Calculated properties

We ran TM on HfZr5Sn2Ge (Amm2) (remark: doubtful: the cell isn't fully relaxed) and found that its unit-cell volume is 387.8 Å³ and its number of atoms in the cell is 18.
We ran r²SCAN on CaPb2SnTe4 (P4/mmm) and found that its volume of the unit cell (8 atoms) is 271.0 Å³.
When tetragonal Si₁₁As₄ (P-4m2) is calculated with r²SCAN, the cell volume V is 314.4 Å³, the number of atoms in the cell is 15 and the volume per atom is 20.96 Å³.
We ran HSE06 on trigonal Y₂ScAg₃S₆ (P31m) and found that its cell volume is 271.9 Å³ and its number of atoms in the cell is 12.
We ran r²SCAN on TiIn2Sn (Pmn21) and found that its cell volume V (48 atoms) is 1080 Å³ and its volume per atom is 22.49 Å³.
We ran HSE06 on KCuZnP4 (F222) and found that its conventional cell volume (56 atoms) is 1084 Å³.
We ran MACE-MPA-0 (machine-learned potential) on rhombohedral CdZnTe₂ (R3m) and found that its cell volume V (hexagonal axes) is 398.8 Å³ and its number of formula units Z is 3.
When rocksalt PrAs is calculated with optB86b-vdW, the unit-cell volume is 220.7 Å³ and the number of formula units Z is 4.
We ran HSE06 on cubic ErCu₄Zn (F-43m) and found that its cell volume is 357.4 Å³ and its number of atoms in the cell is 24.
We ran GGA-PBE on La4InSnSi4 (P4/m) and found that its cell volume is 255.4 Å³, its number of formula units Z is 1 and its volume per atom is 25.54 Å³.
When rhombohedral Ti₃V₂N₅ (R-3m) is calculated with GFN1-xTB (tight binding), the unit cell volume (hexagonal axes, 30 atoms) is 251.9 Å³ and the volume per atom is 8.397 Å³.
We ran GGA-PBEsol on tetragonal MoPt₈ (I4/mmm) and found that its unit cell volume is 270.0 Å³, its number of formula units Z is 2 and its volume per atom is 15.00 Å³.
When monoclinic TiSnTe₂Se₂ (C2) is calculated with r²SCAN, the cell volume is 413.6 Å³ and the number of formula units Z is 2.
When tetragonal ordered Cd₀.₂Hg₀.₈Te (I-4m2) is calculated with GGA-PBE, the volume of the unit cell (20 atoms) is 735.5 Å³.
When cubic CoIr₃ (Pm-3m) is calculated with PET-OMAD-S (machine-learned potential), the unit cell volume is 52.56 Å³ and the number of formula units Z is 1.
We ran HSE06+D3(BJ) on orthorhombic ScSbS₂F₂ (Pmn2₁) and found that its volume of the unit cell is 236.7 Å³, its number of atoms in the cell is 12 and its volume per atom is 19.72 Å³.